{"compound": "Y8GeSe4S3", "space_group": "R-3m", "method": "DFT (r2SCAN)", "bulk resistivity times mean free path along the axis where the product is largest [×10⁻¹⁶ Ω m²]": 31.7}
{"compound": "TlNbO3 (thallium niobate)", "space_group": "R-3, no. 148", "method": "r2SCAN+rVV10", "shear modulus [GPa]": 23.2, "Young's modulus (Y) [GPa]": 60.3, "Poisson's ratio σ": 0.30, "ρ [g/cm^3]": 6.92, "modulus of hydrostatic compression [GPa]": 30.5, "universal elastic anisotropy index": 3.5}